Calculated properties

AlC2Nb3 in P6_3/mmc, Zn at infinite dilution
functional: r²SCAN
heat of solution of Zn on Al's site: 0.11 eV
heat of solution of Zn on Al's site at saturation: 0.38 eV
change of volume by one atom of Zn on Al's site: 0.5 Å³